Simulation summary

PBEsol run on ordered Cd0.5Hg0.5S (P-4m2) finished: cell volume = 100.6 Å³, number of atoms in the cell = 4, volume per atom = 25.16 Å³